[PET-OMAD-S (machine-learned potential)] Li2AgBi [Pm-3m, no. 221]: cell volume = 295.3 Å³, number of formula units Z = 4
[PET-OMAD-S+D3(BJ) (machine-learned potential)] LaGaSc2O6 [R3, no. 146]: unit cell volume (hexagonal axes, Z = 3) = 355.6 Å³